Simulation summary

Calculations on cesium actinium copper selenide (CsAc2CuSe4) (P21/m) with r2SCAN+rVV10 yield a magnetic moment of 0.00 μB per atom.
Calculations on Ho2ZnTiO6 (P21/m) with r2SCAN (remark: 4f moments left out) yield a magnetic moment of 0.00 μB per atom.
Calculations on intermetallic Pd9Al (Cmmm) with PBE yield a magnetic moment of 0.00 μB per atom.
Calculations on Zn(NO3)2 (R-3) with r2SCAN+rVV10 yield a magnetic moment of 0.00 μB per atom.
With PBE, we obtain for CaPdSn (P-62m) a magnetic moment of 0.00 μB per atom.
With r2SCAN, we obtain for Ta2NbN3S3 (Pmmn) a magnetic moment of 0.00 μB per atom.
With r2SCAN, we obtain for yttrium magnesium gallium silicide (Y3Mg3Ga2Si) (P-6) a magnetic moment of 0.07 μB per atom.
Calculations on perovskite TlNiO3 with r2SCAN+U yield a magnetic moment of 0.20 μB per atom.
With r2SCAN, we obtain for PtSi2P2 (P21) a magnetic moment of 0.00 μB per atom.
Calculations on MnAlB (Cmcm) with r2SCAN yield a magnetic moment of 0.00 μB per atom.
Calculations on sodium aluminum germanide (NaAl5Ge) (P4/nmm) with r2SCAN+rVV10 yield a magnetic moment of 0.00 μB per atom.
With PBE, we obtain for intermetallic K2LiScBi2 (Ibam) a magnetic moment of 0.00 μB per atom.
Calculations on lanthanum nickel copper germanide (LaNi3Cu2Ge3) (Cmcm) with r2SCAN yield a magnetic moment of 0.00 μB per atom.
Calculations on Li2Si3O7 (Cmc21) with r2SCAN+rVV10 yield a magnetic moment of 0.00 μB per atom.
Calculations on (C3H3N3)2(I2) (C2/m) with r2SCAN+D4 yield a magnetic moment of 0.00 μB per atom.
Calculations on A-Ce2O3 with revPBE yield a magnetic moment of 0.40 μB per atom.